Simulation summary

Q: What does PET-MAD-S 1.6 (machine-learned potential) give for rhombohedral Mg2Sn3S3Se2 (R-3m)?
A: The lowest ω_opt(Γ) (< 0 if imaginary) is 29.65 cm⁻¹.

Q: What does r2SCAN give for bismuth substituting for tungsten (11-fold site) in triclinic WAl4 (P1) (1 out of 6)?
A: The near-Fermi-level density of states (DOS, window half-width ≈ 0.4 eV) is 0.288 states/eV per atom.

Q: What does r2SCAN+rVV10 and r2SCAN give for tetragonal C2H2CaO4 (calcium formate) (P43212)?
A: The α_e is 12.4, the valence-band Fröhlich constant is 21.3 and the effective LO phonon energy ħω_LO is 34 meV.

Task: estimate the r2SCAN+U shifted to the HSE06 gap result for monoclinic AgV2(PO4)(P2O7) (C2/c).
Answer: long-wavelength index of refraction 1.80, high-frequency relative permittivity 3.25, refractive index at 589 nm 1.84, static electronic birefringence 0.089, Δn(589 nm) 0.114 and ν_d 21

Q: What does HSE06+BSE give for Cs2InCl5 (P4/mmm)?
A: The binding energy E_bind of the lowest momentum-direct exciton is 1.354 eV and the index of refraction n at a wavelength of 589 nm accounting for electron-hole attraction is 1.790.

Task: estimate the mBEEF result for orthorhombic Zr4Mo4Al3Ga (Amm2).
Answer: volume 17.8 Å3/atom

Q: What does r2SCAN give for tetragonal Rb2Ga3 (I4/mmm)?
A: The ⟨q_Bader⟩(Rb) is 0.70 e and the ⟨q_Bader⟩(Ga) is -0.47 e.

Task: estimate the r2SCAN+rVV10 result for amorphous Ge50Te30Se20 (remark: a learned potential made the glass).
Answer: harmonic phonon specific heat at 100 K 0.208 J/g·K, harmonic phonon specific heat at 150 K 0.240 J/g·K, harmonic phonon specific heat at 200 K 0.254 J/g·K, harmonic phonon specific heat at 250 K 0.261 J/g·K, harmonic phonon specific heat at 300 K 0.266 J/g·K and harmonic phonon specific heat at 400 K 0.270 J/g·K

Q: What does r2SCAN+rVV10 give for tetragonal BaRhBiAs (P4/nmm)?
A: The m(Rh) is 0.39 μB and the m(As) is 0.03 μB.

Q: What does r2SCAN+rVV10 give for cubic La3Cu3Bi4 (I-43d) (evaluated at temperature T = 300 K)?
A: The phonon frequency below which 50% of the heat is carried is 42 cm⁻¹ and the phonon frequency below which 90% of the heat is carried is 88 cm⁻¹.

Task: estimate the r2SCAN result for La4Zn3Al (R-3m).
Answer: average QTAIM atomic volume of La 25.8 Å^3, average QTAIM atomic volume of Zn 26.8 Å^3 and average QTAIM atomic volume of Al 30.8 Å^3

Q: What does r2SCAN give for tetragonal GdCoSi3 (I4mm)?
A: The elastic shear modulus is 78.9 GPa, the tensile modulus is 197 GPa, the Poisson's ratio σ is 0.25, the density ρ is 6.39 g/cm^3, the bulk modulus is 129 GPa and the universal anisotropy index (5G_V/G_R + K_V/K_R − 6) is 0.02.